Simulation summary

Calculations on Bi3ScS6 (space group P21/m) with r2SCAN+rVV10 yield a bulk modulus B of 46 GPa.
With r2SCAN+U, we obtain for La2TiVO6 (space group P2_1/c) a K/μ of 2.00, a longitudinal wave speed c_L of 6.60 km s⁻¹, a shear sound velocity of 3.61 km s⁻¹, a mean sound velocity v_m of 4.03 km s⁻¹, a Debye temperature of 518 K and a minimum lattice contribution to the thermal conductivity of 1.4 W m⁻¹ K⁻¹.
With r2SCAN meta-GGA, we obtain for Ba2Zn3InAl4 (space group P-4m2) a wavelength of the reflectance dip of 520 nm and a reflectance at the dip minimum of 53 %.
With r2SCAN meta-GGA, we obtain for sodium tetrahydroxyzincate(001) surface (space group P2_1/c) (H (out of OH) termination above O, H, Na, O (out of OH) and Zn) a shift of the outer H atoms toward the vacuum, relative to the slab midplane of 0.09 Å.